Calculated properties

Task: estimate the r2SCAN result for rhombohedral Dy6TeO12 (No. 148).
Answer: energy of formation -3.43 eV/atom